Calculated properties

rhombohedral KTl2InCl6 (R-3, no. 148) by r²SCAN+rVV10 => conduction-band effective mass 2.60 m0